DFT results

Compound; Symmetry; lab value; Functional; Result
AgYS2; I41md, #109; -; r2SCAN+rVV10; "density 5.01 g cm⁻³; energy relative to the most stable decomposition products 20 meV atom⁻¹; atomization energy per atom 4.97 eV atom⁻¹"
PbCaSr; Pnma, #62; -; r²SCAN; "density 5.19 g cm⁻³; energy relative to the most stable decomposition products -33 meV atom⁻¹; atomization energy per atom 2.99 eV atom⁻¹"
ZrRb2Se6; P3, #143; -; r2SCAN+rVV10; "density 4.72 g cm⁻³; energy relative to the most stable decomposition products 143 meV atom⁻¹; atomization energy per atom 3.62 eV atom⁻¹"
filled skutterudite Ru4YP12; -; -; r2SCAN+rVV10; "density 5.54 g cm⁻³; energy relative to the most stable decomposition products 45 meV atom⁻¹; atomization energy per atom 5.07 eV atom⁻¹; N(EF) 0.24 per eV per atom"
Au2HgS2; Ibam, #72; -; r2SCAN+rVV10; "density 9.13 g cm⁻³; atomization energy per atom 3.03 eV atom⁻¹"
Li2Cu2In; P41212; -; r²SCAN; "density 6.01 g cm⁻³; energy relative to the most stable decomposition products 152 meV atom⁻¹; atomization energy per atom 2.73 eV atom⁻¹; N(EF) 0.38 per eV per atom"
CrVO4-type GaPO4; Cmcm; GaPO4 (trigonal, P3121): density = 3.567 g/cm³; r²SCAN; "density 4.43 g cm⁻³; energy relative to the most stable decomposition products 29 meV atom⁻¹; atomization energy per atom 5.21 eV atom⁻¹"
AuCa2Sb; Fm-3m, #225; -; r²SCAN; "density 6.31 g cm⁻³; atomization energy per atom 3.56 eV atom⁻¹"